With hybrid DFT (HSE06), we obtain for CdPo (F-43m) a cell volume (Z = 4) of 308.4 Å³.
With r²SCAN+SOC, we obtain for MoSbTi (I4mm) a volume of the conventional unit cell (Z = 2) of 104.6 Å³.
With PET-OMat-S (machine-learned potential), we obtain for BaO6SrTi2 (I4mm) a volume of the unit cell (20 atoms) of 258.4 Å³.
Calculations on Tb3Fe5O12 (Ia-3d) with BEEF-vdW yield a volume of the unit cell (160 atoms) of 1962 Å³.
With MACE-MPA-0 (machine-learned potential), we obtain for MnCr3Pt12 (Im-3m) a cell volume of 483.1 Å³ and a number of atoms in the cell of 32.
With r²SCAN+rVV10, we obtain for Bi4SiTe7 (P-3m1) a volume of the conventional unit cell of 398.9 Å³, a number of atoms in the cell of 12 and a volume per atom of 33.24 Å³.
With DFT-LDA, we obtain for Heusler InNi2Zr a cell volume V (16 atoms) of 233.6 Å³.
Calculations on MgAg2SiS4 (I-4) with r²SCAN+rVV10 yield a volume of the unit cell of 341.1 Å³ and a number of atoms in the cell of 16.
Calculations on LiMoPO5 (Pnma) with CHGNet 0.3.0 (machine-learned potential) yield a volume of the unit cell of 373.3 Å³ and a number of atoms in the cell of 32.
With SG4, we obtain for CsN3 (R-3m) a volume of the conventional unit cell (hexagonal axes) of 333.3 Å³ and a number of formula units Z of 3.
With r²SCAN+U, we obtain for Ga2O3 (Pnma) a conventional cell volume of 191.4 Å³, a number of atoms in the cell of 20 and a volume per atom of 9.570 Å³.
With r²SCAN+rVV10, we obtain for Re2Sn3Te10 (P-3m1) a conventional cell volume of 437.5 Å³ and a number of formula units Z of 1.
With DFT (r2SCAN), we obtain for NbPd3Au5 (Imm2) a unit cell volume of 299.1 Å³ and a number of formula units Z of 2.
Calculations on LaEu3Rh2Si6 (P6/mmm) with DFT (r2SCAN) yield a cell volume V (Z = 1) of 255.0 Å³.
With GFN1-xTB (tight binding), we obtain for 1T-NbSe2 (P-3m1) a unit cell volume (3 atoms) of 51.88 Å³.
With DFT (r2SCAN), we obtain for BaO6RbTaTi (P63/mmc) a volume of the conventional unit cell of 542.8 Å³ and a number of atoms in the cell of 40.
Calculations on ScIn2AlN4 (C2/m) with DFT (PBEsol) yield a volume of the unit cell (16 atoms) of 178.9 Å³ and a volume per atom of 11.18 Å³.
Calculations on CaHfPd2Zr (I4mm) with DFT (r2SCAN) yield a unit-cell volume of 207.3 Å³ and a number of atoms in the cell of 10.
Calculations on BaNiSn2 (R-3m) with DFT (PBEsol) yield a unit-cell volume (hexagonal axes) of 314.3 Å³, a number of atoms in the cell of 12 and a volume per atom of 26.19 Å³.
With DFT-LDA, we obtain for ordered Sn0.25Si0.75O2 (P3m1) a unit cell volume of 227.6 Å³, a number of atoms in the cell of 12 and a volume per atom of 18.96 Å³.
With rev-vdW-DF2, we obtain for MoNb2Se8Ti (Pmm2) a cell volume (Z = 1) of 258.2 Å³.
With GFN1-xTB (tight binding), we obtain for Bi3InTe3 (R3m) a cell volume (hexagonal axes, 21 atoms) of 637.4 Å³.
Calculations on RbW4O12 (Im-3m) with DFT (r2SCAN) yield a volume of the unit cell of 453.2 Å³, a number of atoms in the cell of 34 and a volume per atom of 13.33 Å³.
With DFT-LDA, we obtain for IrO2 (P42/mnm) a cell volume of 62.56 Å³ and a number of formula units Z of 2.